Simulation summary

r²SCAN+rVV10 with HSE06 band edges gives 1L-MoS₂ supported on Cr(100) (remark: the sheet didn't stay whole; this method failed a lab check: a barrier's change between two contacts, against spectra) an n-type Schottky barrier of 0.992 eV and a p-type Schottky barrier of 1.086 eV. r²SCAN+rVV10 with HSE06 band edges gives CaF₂(110) covered by Ni(111) an n-type Schottky barrier of 4.32 eV.